| formula | space group | functional | hyperbolic spectral bandwidth Δ(ħω) [eV] | average interband dielectric loss factor ε″ over the 800–2500 nm band |
|---|---|---|---|---|
| ZrAu3Al2 | P63/mmc | r²SCAN | 0.00 | 43 |
| HfCu₇Al₅ | Imm2 | r²SCAN | 0.00 | 43 |
| Cu₅ZnAl₄ | P4/mmm | r²SCAN | 0.00 | 38 |
| ordered SrIn₀.₅Ga₁.₅ | Fmmm | r²SCAN | 0.00 | 15 |
| Sb₂Se | P2/m | r²SCAN+rVV10 | 0.00 | 64 |
| Sc₃Mg₃Pt₂Au | P6̄2m | r²SCAN | 0.00 | 42 |
| CaRhPtGe2 | I-4m2 | r²SCAN | 0.00 | 30 |
| BaPd₂Sn | Pmmn | r²SCAN | 1.37 | 19 |